Simulation summary

Hf2SnO2S4 in #164
functional: r2SCAN+rVV10
cell volume V: 169.5 Å³
number of atoms in the cell: 9

Zr3Ti3Te4 in Amm2
functional: DFT-LDA
cell volume: 452.2 Å³
number of atoms in the cell: 20

B2NP in #25
functional: PBE+D3(BJ)
cell volume (Z = 2): 95.84 Å³
volume per atom: 11.98 Å³

TaNbN2 in #187
functional: DFT (PBEsol)
unit cell volume (4 atoms): 42.51 Å³
volume per atom: 10.63 Å³

ScYO3 in #156
functional: SevenNet-0 (machine-learned potential)
unit cell volume (5 atoms): 63.48 Å³

IrNiSi4 in #166
functional: DFT (PBEsol)
unit cell volume (hexagonal axes): 255.0 Å³
number of formula units Z: 3

spinel ZnGa2O4
functional: GFN1-xTB (tight binding)
volume of the conventional unit cell: 654.2 Å³
number of atoms in the cell: 56

Ca2RhAuN in P4/mmm
functional: HSE06 hybrid DFT
cell volume: 95.48 Å³
number of atoms in the cell: 5
volume per atom: 19.10 Å³

rock-salt BaS in Fm-3m
functional: DFT (PBEsol)
conventional cell volume (8 atoms): 255.9 Å³

Na2Ag2Cl3Br in #123
functional: r2SCAN-L
cell volume V: 178.6 Å³
number of atoms in the cell: 8
volume per atom: 22.32 Å³

Sc3SbN2 in #194
functional: r2SCAN+rVV10
cell volume V (12 atoms): 177.6 Å³
volume per atom: 14.80 Å³

Ba2Cd3AuGe4 in #21
functional: DFT-LDA
cell volume (20 atoms): 454.2 Å³

LaNbPO in #129
functional: SevenNet-l3i5 (machine-learned potential)
conventional cell volume: 153.6 Å³
number of formula units Z: 2

YF3 in #221
functional: PET-OMAD-S (machine-learned potential)
cell volume: 81.38 Å³
number of formula units Z: 1

In4PN2Sb in #115
functional: PBEsol+D3(BJ)
volume of the conventional unit cell (Z = 1): 169.8 Å³

Fe4Pt5 in #139
functional: r2SCAN meta-GGA
cell volume (18 atoms): 255.8 Å³

Hf2Sn2Se7S in #8
functional: PBE+D3(BJ)
unit cell volume: 599.3 Å³
number of formula units Z: 2

SrAl2HfO6 in I-42m
functional: DFT (PBEsol)
cell volume V (Z = 2): 202.8 Å³

Zr3TiS8 in #166
functional: HSE06 hybrid DFT
volume of the conventional unit cell (hexagonal axes): 818.1 Å³
number of atoms in the cell: 36

Sc2CoAs in #11
functional: r2SCAN meta-GGA
volume of the unit cell (8 atoms): 139.9 Å³
volume per atom: 17.49 Å³

LiBiO3 in #12
functional: r2SCAN meta-GGA
unit cell volume: 256.8 Å³
number of atoms in the cell: 20

CoGa4Al in #140
functional: DFT (PBEsol)
unit cell volume (Z = 4): 364.6 Å³

L21 TbAu2In
functional: r2SCAN meta-GGA
unit cell volume (Z = 4): 336.0 Å³

BaBi2O6 in #162
functional: r2SCAN meta-GGA
unit cell volume: 157.3 Å³
number of atoms in the cell: 9

YSc4AlInN7 in #8
functional: DFT (PBEsol)
cell volume V (28 atoms): 321.1 Å³
volume per atom: 11.47 Å³

alpha-Rb2Te in #62
functional: DFT (PBEsol)
unit cell volume: 536.3 Å³
number of atoms in the cell: 12

GeBiTe3 in #148
functional: SCAN+rVV10
conventional cell volume (hexagonal axes): 1007 Å³
number of formula units Z: 6

RbK2TbV2O8 in #164
functional: r2SCAN+rVV10
cell volume V: 229.7 Å³
number of formula units Z: 1
volume per atom: 16.41 Å³

SnP3O9 in #149
functional: r2SCAN meta-GGA
unit cell volume (26 atoms): 424.8 Å³

Li3CuI4 in I-42m
functional: r2SCAN+rVV10
conventional cell volume (16 atoms): 488.0 Å³

InSbS3 in #36
functional: DFT-LDA
volume of the conventional unit cell (20 atoms): 452.2 Å³
volume per atom: 22.61 Å³

AlSb in #205
functional: DFT (PBEsol)
volume of the conventional unit cell (Z = 8): 422.9 Å³